Calculated properties

r2SCAN+rVV10 gives ZrTiTe3 in P21/m a log-log slope of magnetic moment versus volume of 1.88 and a hydrostatic bulk modulus of 49.3 GPa.

r²SCAN predicts that MnRh4Zn2Ge in P4/mmm has a log-log slope of magnetic moment versus volume of 0.45 and a hydrostatic bulk modulus of 197 GPa.